Computed values

compound & space group & system & functional & remark & result \\
\hline
Bi3SbS6 & P21/m & - & r2SCAN+rVV10 & - & c_v at 298 K 0.250 kJ/(kg K) \\
Rb2K2OI2 & I4/mmm & H_i center, defect formation energy minimized over growth conditions & r2SCAN+rVV10 with HSE06 band edges & further charges may be stable & formation energy at the VBM for charge state +1 -1.30 eV; formation energy at the VBM for charge state -1 3.15 eV \\
Li4Sn3V5O16 & P1 & - & r2SCAN+U+rVV10 & the magnetic order is undecided & largest atomic magnetic moment 1.59 μ_B; μ_0M 0.35 T; ferromagnetic stabilization energy relative to the lowest competing magnetic order -1 meV per magnetic atom \\
Na2AlH5 & P4/mmm & - & AM05 & - & atomic volume 12.4 Å^3/atom \\
SrMgS2O8 & R-3 & -1.5% biaxial strain in the (0001) plane & HISS & - & minimum optical phonon frequency ω_min at the Γ point (imaginary modes negative) 91.61 cm-1 \\
HfZrON2 & I4mm & at 600 K & DFT (r2SCAN) & - & κ_L along a in a single 100 nm grain 6.9 W/(m K); grain-interior phonon thermal conductivity parallel to b at 100 nm grain size 6.9 W/(m K); intragrain lattice thermal conductivity along c for a grain size of 100 nm 4.5 W/(m K) \\
NiIn2 & Fm-3m & constrained to the PdIn2 lattice & LDA (VWN) & - & magnetization M 0.00 μ_B/atom \\
Mn5B3 & I4/mcm & (114) surface & DFT (r2SCAN) & - & surface formation energy 2.53 J m⁻² \\